ReMoSe4 (P-6m2) was studied in PBE+D3(BJ), where its unit cell volume equals 116.5 Å³, its number of formula units Z equals 1 and its volume per atom equals 19.42 Å³.

Within r2SCAN, PuNiGa (P$\bar{6}$2m, no. 189) is found to have a unit cell volume (Z = 3) of 158.0 Å³.

Within r2SCAN+SOC, ordered Hf$_{0.2}$Zr$_{0.8}$ (Immm, no. 71) is found to have a volume of the conventional unit cell of 229.0 Å³, a number of atoms in the cell of 10 and a volume per atom of 22.90 Å³.

PtSi (P4/nmm, no. 129) was studied in LDA, where its cell volume V equals 56.79 Å³ and its number of formula units Z equals 2.

IrTaO$_4$ (P2/c, no. 13) was studied in r2SCAN, where its volume of the unit cell (Z = 2) equals 133.8 Å³.

La3ON2 (P-3m1) was studied in r2SCAN, where its unit cell volume equals 108.5 Å³ and its number of formula units Z equals 1.

Rb$_3$TaSe$_3$Te (Cmc2$_1$, no. 36) was studied in HSE06, where its unit cell volume equals 1251 Å³ and its number of atoms in the cell equals 32.

MgV2O4 (I41/a) was studied in PBE+U, where its cell volume (Z = 4) equals 314.4 Å³.

Mg$_2$HgCdTe$_4$ (P3m1, no. 156) was studied in HSE06, where its unit-cell volume equals 276.4 Å³, its number of formula units Z equals 1 and its volume per atom equals 34.54 Å³.

Within HSE06, Al$_2$O$_3$ (Pnnm, no. 58) is found to have a conventional cell volume of 134.4 Å³ and a number of formula units Z of 2.

BaAu$_4$As$_2$ (R$\bar{3}$m, no. 166) was studied in MACE-MPA-0 (machine-learned potential), where its unit cell volume (hexagonal axes) equals 476.8 Å³, its number of atoms in the cell equals 21 and its volume per atom equals 22.70 Å³.

Within rVV10, CSe$_2$ (Pnma, no. 62) is found to have a unit-cell volume of 338.7 Å³, a number of formula units Z of 4 and a volume per atom of 28.23 Å³.